{"compound": "monoclinic CdMnPI", "space_group": "Cm", "system": "-2% (001) biaxial strain", "method": "PBEsol", "lattice parameter b [angstrom]": 3.864, "ρ [g/cm³]": 5.839}
{"compound": "orthorhombic Li(NH3)I", "space_group": "Cmc21", "method": "vdW-DF-cx", "magnetic moment [μ_B/atom]": 0.00}